Calculated properties

We ran r2SCAN on Mg3Rh4Sn (#123) and found that its orbital-resolved DOS at E_F for Rh 4d (eV⁻¹ per Rh atom) is 0.43, its orbital-resolved DOS at E_F for Sn 5s (eV⁻¹ per Sn atom) is 0.040 and its orbital-resolved DOS at E_F for Sn 5p (eV⁻¹ per Sn atom) is 0.23.
We ran r2SCAN on IrPtB (#11) and found that its orbital-resolved DOS at E_F for Ir 5d (eV⁻¹ per Ir atom) is 0.47, its orbital-resolved DOS at E_F for Pt 5d (eV⁻¹ per Pt atom) is 0.36 and its orbital-resolved DOS at E_F for B 2p (eV⁻¹ per B atom) is 0.10.
We ran r2SCAN on La6CuAg5 (#65) and found that its orbital-resolved DOS at E_F for La 5d (eV⁻¹ per La atom) is 1.07, its orbital-resolved DOS at E_F for La 4f (eV⁻¹ per La atom) is 0.12, its orbital-resolved DOS at E_F for Cu 3d (eV⁻¹ per Cu atom) is 0.11 and its orbital-resolved DOS at E_F for Ag 4d (eV⁻¹ per Ag atom) is 0.068.
When LiAc2RhO6 (C2/m) is calculated with r2SCAN, the orbital-resolved DOS at E_F for Rh 4d (eV⁻¹ per Rh atom) is 1.69, the orbital-resolved DOS at E_F for Ac 6d (eV⁻¹ per Ac atom) is 0.076, the orbital-resolved DOS at E_F for Ac 5f (eV⁻¹ per Ac atom) is 0.022 and the orbital-resolved DOS at E_F for O 2p (eV⁻¹ per O atom) is 0.24.